DFT results

LiPdSn2 (space group R3m) by r2SCAN meta-GGA => unit cell volume (hexagonal axes, 12 atoms) 255.5 Å³, volume per atom 21.29 Å³
corundum-type gallium oxide by DFT (PBEsol) => unit cell volume (hexagonal axes, Z = 6) 292.0 Å³, volume per atom 9.735 Å³
ZrNbCN (space group I41md) by DFT-LDA => unit cell volume 182.6 Å³, number of atoms in the cell 16, volume per atom 11.41 Å³
iron(II) oxide (space group C2/c) by r²SCAN+U => unit cell volume 164.6 Å³, number of formula units Z 8
chlorofluoromethane (space group P21) by rev-vdW-DF2 => unit cell volume (Z = 2) 133.6 Å³
CsAuSe (space group Cmcm) by DFT (PBE) => unit cell volume (Z = 4) 473.3 Å³, volume per atom 39.44 Å³
Ca4PtAu (space group C2/c) by SevenNet-0 (machine-learned potential) => unit cell volume (24 atoms) 710.1 Å³
manganese diboride (space group P6/mmm) by revTPSS => unit cell volume (3 atoms) 22.47 Å³
CsMg4SbAs2 (space group P4/mmm) by r²SCAN+rVV10 => unit cell volume (8 atoms) 226.7 Å³
MgCoGe (space group P4/nmm) by DFT (PBEsol) => unit cell volume (Z = 2) 90.34 Å³, volume per atom 15.06 Å³
Sc6NpO12 (space group R-3) by r2SCAN meta-GGA => unit cell volume (hexagonal axes, Z = 3) 673.7 Å³
Cs2TlSbBr6 (space group Fm-3m) by HSE06 hybrid DFT => unit cell volume (40 atoms) 1700 Å³, volume per atom 42.49 Å³
NbRu2In (space group I4/mmm) by r²SCAN+SOC => unit cell volume 127.4 Å³, number of formula units Z 2
RhAsSe (space group P213) by r²SCAN+D3(BJ)-ATM => unit cell volume 210.5 Å³, number of atoms in the cell 12
Ba2MgF6 (space group I4/mmm) by HSE06 hybrid DFT => unit cell volume (18 atoms) 270.2 Å³, volume per atom 15.01 Å³
Ca2ZnSnO5 (space group Cmc21) by r2SCAN meta-GGA => unit cell volume 454.3 Å³, number of atoms in the cell 36, volume per atom 12.62 Å³
C2H8N4O3 (space group P21/c) by r²SCAN+D3(BJ) => unit cell volume 566.7 Å³, number of atoms in the cell 68
cubic praseodymium dihydride by r2SCAN meta-GGA => unit cell volume 171.6 Å³, number of atoms in the cell 12
VZn (space group P21/m) by DFT (PBEsol) => unit cell volume 52.51 Å³, number of atoms in the cell 4
tantalum nitride (space group P63/mmc) by DFT (PBEsol) => unit cell volume 41.75 Å³, number of formula units Z 2
Ba2TiMnSb4 (space group I-4m2) by DFT (PBE) (remark: doubtful) => unit cell volume 492.7 Å³, number of atoms in the cell 16
gadolinium tantalate (space group P2/c) by r2SCAN meta-GGA => unit cell volume 152.0 Å³, number of formula units Z 2
18H-silicon carbide by Tersoff (force field) => unit cell volume 352.7 Å³, number of atoms in the cell 36
Zn3Al2Te6 (space group R3) by r²SCAN+rVV10 => unit cell volume (hexagonal axes, 33 atoms) 982.7 Å³